First-principles data

With WC, we obtain for Na2AgF3 (space group P-3m1, no. 164) a K0 of 53 GPa. Calculations on BaCaZnAg (space group Amm2) with PET-OMAD-S (machine-learned potential) yield a lowest zone-centre optic mode frequency (negative when imaginary) of 75.88 cm-1. Calculations on BaSr2Hg4 (space group Immm, no. 71) ((001) biaxial strain, ε = -4.5%) with r2SCAN yield a near-Fermi-level density of states (DOS, window half-width ≈ 0.2 eV) of 0.681 states/eV per atom, an E_strain of 17.22 meV/atom and a half-trace of the in-plane stress tensor (compression negative) of -1.902 GPa. Calculations on PbCdS2 (space group R-3m, no. 166) with TM yield a volume per atom of 22.9 Å^3/atom. Calculations on the N_Si defect in α-trisilicon tetranitride (growth environment most conducive to this defect, lattice site 6c (0.08, 0.51, 0)) with r2SCAN with HSE06 band edges (remark: further charges may be stable) yield an energy of defect formation with the Fermi level at the gap centre of 9.44 eV. With r2SCAN, we obtain for NbNiSi2 (space group P4/nmm, no. 129) an elastic shear modulus of 124 GPa, a modulus of elasticity in tension of 304 GPa, a Poisson ratio of 0.22, a theoretical density of 6.28 g/cm3, a bulk modulus of 183 GPa and a universal anisotropy of 0.31. With r2SCAN, we obtain for glassy Fe–Cr–B (73 at.% Fe, 16 at.% Cr and 11 at.% B) (remark: a learned potential made the glass) a harmonic phonon specific heat at 500 K of 0.472 kJ/(kg K) and a harmonic phonon specific heat at 600 K of 0.478 kJ/(kg K). Calculations on Zr8Cu2AsP (space group P4/m) with AM05 yield a near-Fermi-level density of states (DOS, window half-width ≈ 0.4 eV) of 0.922 states/eV per atom. With r2SCAN, we obtain for the Cd/CdS(10-10) contact an interfacial energy of 0.462 J/m². Calculations on In5AlN4P2 (space group P3m1, no. 156) with r2SCAN yield a unit-cell parameter a of 3.659 Å, a unit-cell parameter c of 18.29 Å, a theoretical density of 5.631 g/cm3, a mean nearest-neighbor separation of 2.169 Å, a shortest N–neighbor distance in the first coordination shell of 1.854 Å and a longest N–neighbour distance in the first coordination sphere of 2.214 Å. Calculations on Mg2ZnSe2S (space group Cmc2_1, no. 36) with r2SCAN yield a n (E ∥ a) of 2.148, a refractive index for light polarized along the b axis of 2.138 and a nc of 2.164. With r2SCAN, we obtain for TlGaPBi (space group Cc, no. 9) (remark: without LO-TO splitting) a maximum zone-center phonon frequency (no LO-TO splitting) of 340 cm-1. Calculations on Ag2NiScF7 (space group Imm2, no. 44) with r2SCAN+U yield an average Bader volume of Ag of 19.9 Å³, an average Bader volume of Ni of 8.6 Å³, an average Bader volume of Sc of 8.1 Å³ and an average Bader volume of F of 13.6 Å³. Calculations on Ba2CaZn3O3S3 (space group R3, no. 146) ((0001) biaxial strain, ε = -1.5%) with r2SCAN yield a unit-cell parameter a of 6.712 Å, a unit-cell parameter c of 18.01 Å, a theoretical density of 4.644 g/cm3, a mean nearest-neighbor separation of 2.146 Å, a shortest Ba–neighbor distance in the first coordination shell of 2.506 Å and a longest Ba–neighbour distance in the first coordination sphere of 2.515 Å. With r2SCAN, we obtain for Pd4As (space group P-42_1c, no. 114) a density of states at the Fermi energy of 0.51 per eV per atom. With r2SCAN+rVV10, we obtain for aluminium selenide (space group Imm2, no. 44) an Al-projected ⟨ωph⟩ of 313 cm-1 and a Se-projected ⟨ωph⟩ of 146 cm-1.